{"formula": "Lu2MgSnO6", "sg": "P4/mmm", "xc": "MACE-MPA-0 (machine-learned potential)", "volume of the unit cell (Z = 1) [Å³]": 122.3, "volume per atom [Å³]": 12.23}
{"formula": "potassium metaphosphate", "sg": "Pnma", "xc": "PBE", "unit cell volume [Å³]": 343.2, "number of atoms in the cell": 20, "volume per atom [Å³]": 17.16}
{"formula": "BaSrAl₄O₈", "sg": "P1", "xc": "rigid-ion Morse (force field)", "cell volume V [Å³]": 194.5, "number of atoms in the cell": 14}
{"formula": "silver(I) selenate", "sg": "Fddd", "xc": "HSE06", "cell volume [Å³]": 856.2, "number of formula units Z": 8}
{"formula": "La₂MgRh₃Ge₄", "sg": "P4̄m2", "xc": "r²SCAN", "volume of the conventional unit cell [Å³]": 194.4, "number of atoms in the cell": 10}
{"formula": "Ni₅As", "sg": "Cmmm", "xc": "r²SCAN", "remark": "doubtful", "volume of the unit cell (Z = 2) [Å³]": 131.7}
{"formula": "Ga₄Fe₄N", "sg": "I4/mmm", "xc": "SevenNet-0 (machine-learned potential)", "unit cell volume [Å³]": 222.4, "number of atoms in the cell": 18}
{"formula": "NiGe₂SiO₇", "sg": "P1", "xc": "r²SCANh", "cell volume V (Z = 1) [Å³]": 114.2}
{"formula": "YbRh3B2", "sg": "P6/mmm", "xc": "SG4", "unit-cell volume [Å³]": 75.21, "number of atoms in the cell": 6}
{"formula": "BaMgO4", "sg": "C2", "xc": "HSE06", "unit-cell volume [Å³]": 161.9, "number of atoms in the cell": 12, "volume per atom [Å³]": 13.49}
{"formula": "CaAu", "sg": "Cmcm", "xc": "r²SCAN+rVV10", "unit cell volume (Z = 4) [Å³]": 198.0}
{"formula": "AgCdGaS₃", "sg": "Cm", "xc": "r²SCAN+rVV10", "unit cell volume (12 atoms) [Å³]": 269.9}